Simulation summary

crystal; space group; method; unit cell volume [Å³]; number of formula units Z; volume per atom [Å³]
Pt3Ni5Si4; P3m1; DFT (PBEsol); 147.3; 1; 12.28